DFT results

r2SCAN+rVV10 gives rhombohedral FrBS2 (space group R-3c) a Bader partial charge averaged over Fr sites of 0.84 e, a Bader partial charge averaged over B sites of 1.77 e and a Bader partial charge averaged over S sites of -1.30 e.
DFT (r2SCAN) predicts that orthorhombic Ti3RhN (space group Cmcm) has a Bader partial charge averaged over Ti sites of 1.34 e, a Bader partial charge averaged over Rh sites of -2.11 e and a Bader partial charge averaged over N sites of -1.90 e.
DFT (r2SCAN) predicts that orthorhombic BaCa3Rh (space group Imm2) has a Bader partial charge averaged over Ba sites of 0.77 e, a Bader partial charge averaged over Ca sites of 0.76 e and a Bader partial charge averaged over Rh sites of -3.05 e.
r2SCAN+rVV10 predicts that monoclinic C15H18N4O3 (space group P21) has a Bader partial charge averaged over C sites of 0.30 e, a Bader partial charge averaged over H sites of 0.05 e, a Bader partial charge averaged over O sites of -1.19 e and a Bader partial charge averaged over N sites of -0.44 e.
r2SCAN+rVV10 predicts that monoclinic C7H7IO3 (space group P21/c) has a Bader partial charge averaged over C sites of 0.40 e, a Bader partial charge averaged over H sites of 0.08 e, a Bader partial charge averaged over O sites of -1.15 e and a Bader partial charge averaged over I sites of 0.05 e.
DFT (r2SCAN) gives YCoRh2C (space group P4/mmm) a Bader partial charge averaged over Y sites of 1.70 e, a Bader partial charge averaged over Co sites of 0.12 e, a Bader partial charge averaged over Rh sites of -0.43 e and a Bader partial charge averaged over C sites of -0.96 e.
r2SCAN+rVV10 predicts that Fr2SeI4 (space group I4/mmm) has a Bader partial charge averaged over Fr sites of 0.83 e, a Bader partial charge averaged over Se sites of 0.08 e and a Bader partial charge averaged over I sites of -0.44 e.
r2SCAN+rVV10 gives orthorhombic C2H2Cl2Cu2N3 (space group Pnna) a Bader partial charge averaged over Cu sites of 0.87 e, a Bader partial charge averaged over C sites of 1.08 e, a Bader partial charge averaged over N sites of -0.99 e, a Bader partial charge averaged over H sites of 0.15 e and a Bader partial charge averaged over Cl sites of -0.62 e.
r2SCAN+rVV10 predicts that monoclinic C4H6Cl4Cu4N4 (space group P21/c) has a Bader partial charge averaged over Cu sites of 0.75 e, a Bader partial charge averaged over C sites of 0.55 e, a Bader partial charge averaged over N sites of -0.76 e, a Bader partial charge averaged over H sites of 0.07 e and a Bader partial charge averaged over Cl sites of -0.64 e.
DFT (r2SCAN) predicts that tetragonal BaPd4Ag2 (space group I4/mmm) has a Bader partial charge averaged over Ba sites of 1.25 e, a Bader partial charge averaged over Pd sites of -0.31 e and a Bader partial charge averaged over Ag sites of 0.00 e.
DFT (r2SCAN) predicts that tetragonal Sc3Ga2Ge3 (space group I4cm) has a Bader partial charge averaged over Sc sites of 1.49 e, a Bader partial charge averaged over Ga sites of -0.42 e and a Bader partial charge averaged over Ge sites of -1.21 e.
DFT (r2SCAN) gives orthorhombic LaRhAg (space group Pmma) a Bader partial charge averaged over La sites of 1.48 e, a Bader partial charge averaged over Rh sites of -1.01 e and a Bader partial charge averaged over Ag sites of -0.48 e.
DFT (r2SCAN) predicts that orthorhombic TaRuAs (space group Pnma) has a Bader partial charge averaged over Ta sites of 1.32 e, a Bader partial charge averaged over Ru sites of -0.55 e and a Bader partial charge averaged over As sites of -0.77 e.
r2SCAN+rVV10 predicts that triclinic C17H12F4O (space group P-1) has a Bader partial charge averaged over C sites of 0.20 e, a Bader partial charge averaged over H sites of 0.04 e, a Bader partial charge averaged over O sites of -1.14 e and a Bader partial charge averaged over F sites of -0.68 e.
DFT (r2SCAN) gives orthorhombic Sr6PtAu2 (space group Pnnm) a Bader partial charge averaged over Sr sites of 1.10 e, a Bader partial charge averaged over Pt sites of -2.38 e and a Bader partial charge averaged over Au sites of -2.10 e.
DFT (r2SCAN) predicts that triclinic Ta3WMn8 (space group P1) has a Bader partial charge averaged over Ta sites of 0.74 e, a Bader partial charge averaged over W sites of -0.28 e and a Bader partial charge averaged over Mn sites of -0.24 e.
r2SCAN+rVV10 predicts that CsAgTiCl6 (space group P312) has a Bader partial charge averaged over Cs sites of 0.90 e, a Bader partial charge averaged over Ag sites of 0.66 e, a Bader partial charge averaged over Ti sites of 2.12 e and a Bader partial charge averaged over Cl sites of -0.61 e.
DFT (r2SCAN) predicts that Mg3Pt12Sn (space group P4/mmm) has a Bader partial charge averaged over Mg sites of 1.66 e, a Bader partial charge averaged over Pt sites of -0.52 e and a Bader partial charge averaged over Sn sites of 1.24 e.
DFT (r2SCAN) gives Ti2PtAl (space group F-43m) a Bader partial charge averaged over Ti sites of 1.00 e, a Bader partial charge averaged over Pt sites of -3.19 e and a Bader partial charge averaged over Al sites of 1.18 e.
DFT (r2SCAN) gives tetragonal Ru2TiSn (space group P4/mmm) a Bader partial charge averaged over Ru sites of -0.99 e, a Bader partial charge averaged over Ti sites of 1.49 e and a Bader partial charge averaged over Sn sites of 0.49 e.
DFT (r2SCAN) predicts that BaCu2SbAs (space group P4/nmm) has a Bader partial charge averaged over Ba sites of 1.28 e, a Bader partial charge averaged over Cu sites of 0.01 e, a Bader partial charge averaged over Sb sites of -0.69 e and a Bader partial charge averaged over As sites of -0.60 e.
DFT (r2SCAN) predicts that orthorhombic LaNi5Al7 (space group Imm2) has a Bader partial charge averaged over La sites of 1.22 e, a Bader partial charge averaged over Ni sites of -1.62 e and a Bader partial charge averaged over Al sites of 0.98 e.
DFT (r2SCAN) predicts that Mn2Fe (space group Cmcm) has a Bader partial charge averaged over Mn sites of 0.07 e and a Bader partial charge averaged over Fe sites of -0.14 e.
r2SCAN+rVV10 gives monoclinic Tl4CeTe4 (space group C2/m) a Bader partial charge averaged over Tl sites of 0.41 e, a Bader partial charge averaged over Ce sites of 1.67 e and a Bader partial charge averaged over Te sites of -0.83 e.
DFT (r2SCAN) gives MgRu2Al2 (space group P4/mbm) a Bader partial charge averaged over Mg sites of 1.59 e, a Bader partial charge averaged over Ru sites of -2.47 e and a Bader partial charge averaged over Al sites of 1.67 e.
r2SCAN+U gives triclinic MgV2O2F6 (space group P1) a Bader partial charge averaged over Mg sites of 1.80 e, a Bader partial charge averaged over V sites of 2.30 e, a Bader partial charge averaged over O sites of -0.92 e and a Bader partial charge averaged over F sites of -0.76 e.
DFT (r2SCAN) gives monoclinic Ca3AlP3 (space group P21/c) a Bader partial charge averaged over Ca sites of 1.45 e, a Bader partial charge averaged over Al sites of 2.12 e and a Bader partial charge averaged over P sites of -2.15 e.
DFT (r2SCAN) gives VCr2Ni9 (space group P4/mmm) a Bader partial charge averaged over V sites of 1.16 e, a Bader partial charge averaged over Cr sites of 0.84 e and a Bader partial charge averaged over Ni sites of -0.31 e.
r2SCAN+rVV10 gives Tl3RhO3 (space group P21/m) a Bader partial charge averaged over Tl sites of 0.63 e, a Bader partial charge averaged over Rh sites of 1.30 e and a Bader partial charge averaged over O sites of -1.06 e.
r2SCAN+U predicts that orthorhombic Fe2O(BO3) (space group Pmc21) has a Bader partial charge averaged over Fe sites of 1.73 e, a Bader partial charge averaged over B sites of 2.41 e and a Bader partial charge averaged over O sites of -1.47 e.
r2SCAN+rVV10 gives monoclinic Ba2CdO2I2 (space group C2/m) a Bader partial charge averaged over Ba sites of 1.52 e, a Bader partial charge averaged over Cd sites of 1.05 e, a Bader partial charge averaged over O sites of -1.32 e and a Bader partial charge averaged over I sites of -0.73 e.
DFT (r2SCAN) gives tetragonal CaAg6Ga2 (space group P4/mmm) a Bader partial charge averaged over Ca sites of 1.42 e, a Bader partial charge averaged over Ag sites of -0.17 e and a Bader partial charge averaged over Ga sites of -0.20 e.